Co$_{2}$MgY in P2/m, No. 10 / r2SCAN meta-GGA / total moment μ$_{tot}$: 3.2 μB per formula unit
InAg$_{6}$V in P4/mmm, No. 123 / DFT (PBEsol) (remark: not the ground state) / total moment μ$_{tot}$: 3.10 μB per formula unit